DFT results

Within MACE-MPA-0 (machine-learned potential), cubic Ge₄Te₃Se [Pm3̄m] is found to have a cell volume (8 atoms) of 208.0 Å³.
BaAgHSe [P4/nmm] was studied in r²SCAN, where its cell volume (8 atoms) equals 179.0 Å³.
rhombohedral Ir₃Co₄ [R3̄m] was studied in SevenNet-l3i5 (machine-learned potential), where its cell volume (hexagonal axes, Z = 3) equals 267.4 Å³.
Within GGA-PBE, LaMgCu [P-62m] is found to have a cell volume of 216.4 Å³ and a number of formula units Z of 3.